{"formula": "SiGeO4", "sg": "P21", "case": "2 + 2 superlattice", "xc": "HSE06", "density [g/cm³]": 2.967, "mean distance to the nearest neighbour [Å]": 1.652, "lattice constant a [Å]": 5.077, "lattice constant b [Å]": 5.106, "lattice constant c [Å]": 7.113, "β of the conventional cell [°]": 90.17}
{"formula": "LaCuTe2", "sg": "P21/c", "xc": "r²SCAN+rVV10", "density [g/cm³]": 6.83, "energy above competing phases [meV/atom]": 45, "cohesive energy [eV/atom]": 4.51}